Calculated properties

With DFT (r2SCAN), we obtain for Zr0.9P0.1O2.05 on Ge (remark: a learned potential made the glass; this method failed its lab check) a ρ (insulator) of 4.773 g/cm3 and an ion-clamped dielectric constant of the insulator of 4.103.

With DFT (r2SCAN), we obtain for Be0.9Mg0.1O on 4H-SiC (remark: a learned potential made the glass) a ρ (insulator) of 2.426 g/cm3 and an ion-clamped dielectric constant of the insulator of 2.646.

With DFT (r2SCAN), we obtain for amorphous Y0.9Sc0.1O1.5 on 4H-SiC (remark: a learned potential made the glass) a ρ (insulator) of 4.791 g/cm3 and an ion-clamped dielectric constant of the insulator of 3.770.

With DFT (r2SCAN), we obtain for amorphous Ga0.7Si0.3O1.65 on GaN (remark: a learned potential made the glass) a ρ (insulator) of 3.77 g/cm3 and an ion-clamped dielectric constant of the insulator of 2.77.